| formula | symmetry | case | method | remark | result |
|---|---|---|---|---|---|
| Ca2TiIr3Ge4 | P-4m2 | - | DFT (r2SCAN) | - | interband ε2 (3 eV) 7.7; interband ε2 (5 eV) 6.5 |
| La6NiAs2 | P-62m | - | r2SCAN+rVV10 | - | net moment 0.00 μB/atom |
| γ-NiB4O7 | - | - | r2SCAN+U | - | energy of formation -2.42 eV/atom |
| La6IrSe3S2 | C2/m | - | r2SCAN+rVV10 | - | elastic constant (C11) 127 GPa; elastic constant (C12) 40.2 GPa; elastic constant (C13) 47.9 GPa; elastic constant (C22) 127 GPa; elastic constant (C23) 69.3 GPa; elastic constant (C33) 113 GPa |
| I-42d MgGeP2(101)/R-3m CuAlO2(01-12) interface | - | - | r2SCAN+rVV10 with HSE06 band edges | - | valence offset (film less substrate) 1.07 eV; conduction offset (film less substrate) -0.35 eV |
| Ca2NiPd2 | Immm | - | DFT (r2SCAN) | - | elastic constant (C11) 146 GPa; elastic constant (C12) 77.3 GPa; elastic constant (C13) 37.7 GPa; elastic constant (C22) 147 GPa; elastic constant (C23) 39.0 GPa; elastic constant (C33) 119 GPa |
| Hf2ZrN2 | R-3m | - | DFT (r2SCAN) | - | volume 14.1 Å³/atom |
| rhombohedral BiFeO3 | R3c | neutral Fe vacancy, Fe-rich | r2SCAN+U | - | change of net moment 4 μB |
| ScSbO4 | I41md | - | DFT (r2SCAN) | - | field gradient Vzz (Sc) 5.18 ×10²¹ V/m²; field gradient's asymmetry (Sc) 0.50; quadrupole coupling size (Sc) 27.5 MHz; highest NQR line (Sc) 5.74 MHz; field gradient Vzz (Sb) 11.0 ×10²¹ V/m²; field gradient's asymmetry (Sb) 0.23 |
| CaB2C2 | I4/mcm | - | hybrid DFT (HSE06) | - | theoretical band gap 1.01 eV |
| BaSn2S3 | P21/m | electron transport | HSE06 + spin-orbit coupling | - | Seebeck coefficient at 300 K (doping 1e+18 per cm³) -511 μV/K; Seebeck coefficient at 300 K (doping 1e+19 per cm³) -313 μV/K; Seebeck coefficient at 300 K (doping 1e+20 per cm³) -122 μV/K; Seebeck coefficient at 300 K (doping 1e+21 per cm³) -13 μV/K |
| CaSe2 | Cmcm | - | SevenNet-l3i5 (machine-learned potential) | - | energy of formation -1.28 eV/atom |
| HfZrNi2Au2Si4 | P-4m2 | 1:1 superlattice | vdW-DF | doubtful: it includes the strain energy of another functional's geometry | energy of formation -0.27 eV/atom |
| 2D heterostructure PtO2/HfNCl | - | - | r2SCAN+rVV10 | - | binding energy 14.85 meV/Å²; spacing 2.942 Å; interface dipole 0.07 eV |
| ZrTi2MoZn2 | Cmmm | +3% uniaxial strain along [001] | HSE12s | - | theoretical band gap 0.00 eV |
| CeCrOS2 | C2/m | - | DFT (r2SCAN) | - | reflectance (450 nm) 28 %; reflectance (550 nm) 29 %; reflectance (633 nm) 31 %; reflectance (650 nm) 30 % |